First-principles data

| formula | symmetry | functional | energy above hull [meV/atom] | cohesive energy [eV/atom] | states at Fermi level [per eV per atom] | unenhanced Sommerfeld coefficient [mJ/(mol K²)] | density [g/cm³] | formation energy with spin-orbit coupling [eV/atom] |
|---|---|---|---|---|---|---|---|---|
| ZrPa3La4N8 | R-3m, rhombohedral | r²SCAN | 5 | 6.69 | 0.40 | 15.2 | 9.34 | -1.775 |